Computed values

DFT (r2SCAN) predicts that the cadmium zinc sulfide CdZn3S4 (space group P-43m) has a unit-cell volume of 167.2 Å³ and a number of atoms in the cell of 8.